AlB2N2P (P3m1) | DFT (r2SCAN) | effective mass of electrons 0.40 m_0
vacancy-ordered double perovskite Rb2TeBr6 (Fm-3m) | DFT-PBEsol (remark: without LO-TO splitting) | highest-frequency Γ mode without LO–TO splitting 197 cm^-1
KZn2(BO3)Cl2 (R32) | DFT (r2SCAN) | frequency of the highest optical mode at q = 0 neglecting LO–TO splitting 1268 cm^-1 | position of the strongest IR band 1268 cm^-1 | fraction of the total IR intensity in the strongest line 67 % | integrated intensity of the strongest infrared band 2760 km/mol per formula unit | ΣI_IR/V (all modes) 22.24 km/mol per Å³
NbNiB2 (Pnma) | DFT-PBE | theoretical density 7.12 g cm⁻³ | decomposition energy (negative if stable) 240 meV/atom | E_coh per atom 6.46 eV atom⁻¹ | DOS(E_F) 0.43 per eV per atom